Simulation summary

LDA run on K2HfTeO6 (Fm-3m) (remark: doubtful: it includes the strain energy of another functional's geometry) finished: formation energy = -2.46 eV/atom
HSE06 run on Ca4ZnO5 (I4) finished: formation energy = -2.64 eV/atom
r2SCAN+U run on K2Co3O6 (C2) finished: formation energy = -1.36 eV/atom
r2SCAN run on Ag3Mg2F7 (I4/mmm) finished: formation energy = -2.48 eV/atom
r2SCAN run on CaRhSi (P4/nmm) finished: formation energy = -0.89 eV/atom
r2SCAN run on Zr3TiTe4 (Pmn21) finished: formation energy = -0.94 eV/atom
r2SCAN+rVV10 run on tetragonal PbSnF4 finished: formation energy = -2.53 eV/atom
r2SCAN run on SrTiO2(TeO3) (P-1) finished: formation energy = -2.49 eV/atom